Calculated properties

crystal & symmetry & case & functional & result \\
\hline
4H-SiC & - & Zn_Si defect & r²SCAN, against HSE06's band edges & deepest defect energy level (above the VBM or below the CBM, whichever is closer) 1.47 eV \\
MgCd3Te4 & P-43m & interstitial H & r²SCAN+rVV10, against HSE06's band edges & deepest defect energy level (above the VBM or below the CBM, whichever is closer) 0.86 eV; donor energy level below the bottom of the conduction band 0.86 eV; acceptor level above the VBM 1.14 eV; formation energy of interstitial H⁺ with the Fermi level at the valence band maximum 1.07 eV \\
cubic Sr3B2N4 & Pm-3m, no. 221 & H_i defect & r²SCAN+rVV10, against HSE06's band edges & deepest defect energy level (above the VBM or below the CBM, whichever is closer) 0.65 eV; donor energy level below the bottom of the conduction band 0.65 eV; acceptor level above the VBM 2.42 eV; formation energy of interstitial H⁺ with the Fermi level at the valence band maximum -0.99 eV \\